Computed values

With r2SCAN+rVV10, we obtain for CsDyZnSe3 (Cmcm) a vibrational entropy (50 K) of 43.2 J/(mol K), a vibrational entropy (100 K) of 107.4 J/(mol K), a vibrational entropy (200 K) of 196.8 J/(mol K), a vibrational entropy (298 K) of 253.8 J/(mol K), a vibrational entropy (600 K) of 356.4 J/(mol K) and a vibrational entropy (1000 K) of 432.6 J/(mol K).

With DFT (r2SCAN), we obtain for Pd7Pt4Rh (P-3m1) an energy above hull of 19 meV/atom, a cohesive energy of 4.75 eV/atom, a states at Fermi level of 1.57 per eV per atom, an unenhanced Sommerfeld coefficient of 44.5 mJ/(mol K²), a density of 15.05 g/cm³ and a formation energy with spin-orbit coupling of -0.014 eV/atom.

With DFT (r2SCAN), we obtain for AuCa3Si2 (P21/c) an energy above hull of 80 meV/atom, a cohesive energy of 3.78 eV/atom, a states at Fermi level of 0.34 per eV per atom, an unenhanced Sommerfeld coefficient of 4.86 mJ/(mol K²), a density of 4.10 g/cm³ and a formation energy with spin-orbit coupling of -0.621 eV/atom.

Calculations on ordered CdSe0.2S0.8 (R3m) (temperature: 20) with self-consistent phonons (a learned potential corrected by r2SCAN+rVV10, on DFT's structure as the potential relaxed it when warm) yield a vibrational free energy at 20 K by SCPH in a potential corrected to r2SCAN of 30.4 meV per atom, a vibrational entropy at 20 K by SCPH in a potential corrected to r2SCAN of 2.8 J/(mol K) and a temperature from which it is stable by SCPH in a potential corrected to r2SCAN of 0.0 K.